Simulation summary

| formula | symmetry | system | method | result |
|---|---|---|---|---|
| orthorhombic YCuS$_2$ | No. 19 | negative charge carriers (e⁻) | HSE06+SOC | largest ratio of power factor to scattering time at 300 K 8.2 ×10¹⁰ W/(m K² s); largest ratio of power factor to scattering time at 600 K 26 ×10¹⁰ W/(m K² s) |
| orthorhombic TlPO$_4$ (thallium(III) phosphate) | No. 63 | free holes | r²SCAN+SOC | largest ratio of power factor to scattering time at 300 K 12 ×10¹⁰ W/(m K² s); largest ratio of power factor to scattering time at 600 K 31 ×10¹⁰ W/(m K² s); largest ratio of power factor to scattering time at 900 K 43 ×10¹⁰ W/(m K² s) |